DFT results

GeOsS (space group Pmn2_1)
functional: r2SCAN
S 3p PDOS per atom integrated over occupied states: 4.3
sulfur 3p band centre (filled states only, valence band top at zero): -4.81 eV

Nb2CrMn3 (space group R-3m)
functional: r2SCAN
Nb 4d PDOS per atom integrated over occupied states: 4.3
centre of gravity of the occupied Nb 4d states with respect to the Fermi energy: -2.21 eV
Cr 3d PDOS per atom integrated over occupied states: 5.1
centre of gravity of the occupied Cr 3d states with respect to the Fermi energy: -2.43 eV
Mn 3d PDOS per atom integrated over occupied states: 5.8
centre of gravity of the occupied Mn 3d states with respect to the Fermi energy: -2.38 eV